Calculated properties

| Compound | Theory | Least pitch of two waveguides at 633 nm [nm] |
|---|---|---|
| B3 magnesium sulfide | MPB, on r²SCAN+rVV10 with the gap of HSE06 | 1133 |